First-principles data

PET-OMat-S (machine-learned potential) run on HfNiAl (P-62m) finished: conventional cell volume = 140.6 Å³, number of formula units Z = 3, volume per atom = 15.62 Å³
r²SCAN+rVV10 run on GeNa2Se4Sn (Pmn21) finished: unit cell volume (16 atoms) = 451.2 Å³
PET-OMat-S (machine-learned potential) run on Pt8S7Se (P1) finished: volume of the conventional unit cell (16 atoms) = 285.7 Å³, volume per atom = 17.85 Å³
SevenNet-l3i5 (machine-learned potential) run on K3NaO6Se2 (P-3) finished: cell volume = 218.7 Å³, number of formula units Z = 1
hybrid DFT (HSE06) run on rock-salt CoO (Fm-3m) finished: volume of the conventional unit cell = 76.80 Å³, number of atoms in the cell = 8, volume per atom = 9.600 Å³
hybrid DFT (HSE06) run on Si6C4SnGe (Cm) finished: volume of the conventional unit cell (24 atoms) = 354.1 Å³
r²SCAN+D4 run on Cl5O3PS (Cm) finished: volume of the unit cell (20 atoms) = 556.6 Å³
DFT-PBEsol run on Cd2Hg2SeTe3 (Cm) finished: conventional cell volume = 1057 Å³, number of atoms in the cell = 32, volume per atom = 33.03 Å³